Computed values

Formula, Symmetry, Functional, Cohesive energy by the RPA [eV per atom], Formation energy by the RPA [eV per atom]
Sb2TeI, R-3m, the RPA on formation and cohesion (on r²SCAN's orbitals), 2.37, -0.149